Computed values

compound  space group  system  theory  remark  formation energy with Fermi level in mid gap [eV]
Cd4ZnTe5  R3m, #160  Te on the Zn site, at the chemical potential limit most favorable to the defect  r²SCAN+rVV10 with HSE06 band edges  -  1.00
1:2 ordered perovskite Ba3MgTa2O9  -  F substituting for O, 6i, frac. coords. 0.17 0.83 0.68, growth conditions minimizing the defect's E_form  r²SCAN with HSE06 band edges  further charges may be stable  -1.00
C19H13BrO3S  P-1, #2  O-site vacancy, Wyckoff 2i, x = 0.23, y = 0.6, z = 0.38, at equilibrium with the decomposition phases  r²SCAN+rVV10 with HSE06 band edges  Its formation energy is below zero at every Fermi level, so either the crystal takes up this defect in bulk, or a competing phase that would limit it isn't listed  -0.20
Ca5Sn2As6  Pbam, #55  H in an interstitial position, at the chemical potential limit most favorable to the defect  r²SCAN+rVV10 with HSE06 band edges  -  1.15
skutterudite Co2Ge3S3  -  Se substituting for S, 18f (0.05, 0.45, 0.1), growth conditions giving the lowest defect formation energy  r²SCAN with HSE06 band edges  -  0.08
Cu2CdSnTeSe3  Cm, #8  Al substituting for Sn, at the chemical potential limit most favorable to the defect  r²SCAN+rVV10 with HSE06 band edges  -  0.43
α-GeTe  R3m  Nb on Ge's site, in the growth that favours it most  r²SCAN+rVV10 with HSE06 band edges  -  2.03
CaHfTi2O7  P-1  interstitial H, in the growth that favours it most  r²SCAN with HSE06 band edges  further charges may be stable  0.33
antiperovskite Sr3SnO  Pm-3m  N on Sn's site, in the growth that favours it most  r²SCAN+rVV10 with HSE06 band edges  further charges may be stable  2.98
SrCaTeSe  R3m, #160  Ca-site vacancy, at the chemical potential limit most favorable to the defect  r²SCAN+rVV10 with HSE06 band edges  -  0.93
Ag4HgGe2S7  Cc, #9  Sb substituting for Ge, 4a site at x = 0.14, y = 0.18, z = 0.71, growth conditions giving the lowest defect formation energy  r²SCAN with HSE06 band edges  -  0.60
MgZn3Se4  I-42m  Pm on Zn's site, site 4d at 0 0.5 0.25, in the growth that favours it most  r²SCAN with HSE06 band edges  -  1.07